PBEsol+D3(BJ) gives Ba<sub>5</sub>Sb<sub>2</sub>OSe [P4/mmm] a volume of the unit cell (9 atoms) of 312.0 Å³.

PBEsol predicts that HfNiAl [P-62m] has a volume of the unit cell of 136.8 Å³ and a number of atoms in the cell of 9.

r2SCAN+D3 predicts that RbH<sub>3</sub>S<sub>2</sub> [Cmc2<sub>1</sub>] has a volume of the unit cell of 476.2 Å³, a number of formula units Z of 4 and a volume per atom of 19.84 Å³.

r2SCAN+rVV10 gives SrLaAuTe2S [Cmcm] a volume of the unit cell of 692.4 Å³ and a number of formula units Z of 4.

r2SCAN+rVV10 predicts that Li2PdF6 [P-31m] has a volume of the unit cell (Z = 1) of 100.7 Å³ and a volume per atom of 11.19 Å³.

PBE gives TaNbP2 [P-6m2] a volume of the unit cell of 129.8 Å³ and a number of formula units Z of 2.

PBEsol gives KTaO<sub>3</sub> (potassium tantalate) [Cmcm] a volume of the unit cell of 394.7 Å³ and a number of formula units Z of 4.

r2SCAN gives Nb3Os [Fm-3m] a volume of the unit cell (Z = 4) of 267.4 Å³.

r2SCAN+rVV10 gives Sr<sub>2</sub>MnGaO<sub>5</sub> [Ima2] a volume of the unit cell of 473.4 Å³, a number of atoms in the cell of 36 and a volume per atom of 13.15 Å³.

r2SCAN+rVV10 gives SrIr<sub>2</sub>P<sub>2</sub> [P3<sub>2</sub>21] a volume of the unit cell (15 atoms) of 276.3 Å³ and a volume per atom of 18.42 Å³.

r2SCAN+SOC predicts that MgRhCuGa [F-43m] has a volume of the unit cell (Z = 4) of 222.1 Å³ and a volume per atom of 13.88 Å³.

LDA gives Nb2AlC MAX phase [P63/mmc] a volume of the unit cell (8 atoms) of 112.9 Å³.

MACE-MPA-0 (machine-learned potential) gives MnGaGe [P4/nmm] a volume of the unit cell of 89.81 Å³, a number of formula units Z of 2 and a volume per atom of 14.97 Å³.

PBE gives TiSe [Pnma] a volume of the unit cell of 141.9 Å³ and a number of atoms in the cell of 8.

PBEsol gives W<sub>3</sub>MoGeSi<sub>7</sub> [Imm2] a volume of the unit cell of 325.9 Å³, a number of formula units Z of 2 and a volume per atom of 13.58 Å³.

PBEsol predicts that SrPbZnSb2 [Cmc21] has a volume of the unit cell (Z = 4) of 586.3 Å³ and a volume per atom of 29.31 Å³.